ordered Mg₀.₂₅Cd₀.₇₅S₀.₂₅Te₀.₇₅ (Pm); PET-MAD-S 1.6+D3(BJ) (machine-learned potential); shear modulus (VRH average) 13.70 GPa; modulus of elasticity (Hill average) 37.18 GPa; Γ-point frequency of the computational cell's topmost phonon branch 314.0 1/cm; νH 0.356; longitudinal sound speed in the polycrystalline material 3.462 km s⁻¹; transverse sound velocity vt of the polycrystalline aggregate 1.635 km s⁻¹